Crystal	Space group	Method	Mean linear expansion coefficient α at room temperature [ppm/°C]	Grüneisen γ(300 K)	Isobaric heat capacity at room temperature [J/(mol K)]	Entropy S at T = 298.15 K [J/(mol K)]	ε∞ (isotropic average)	Orientationally averaged refractive index in the long-wavelength limit
YLa2K3Te6	C2/m, #12	GGA-PBEsol	18.34	1.366	300.0	551.5	6.667	2.582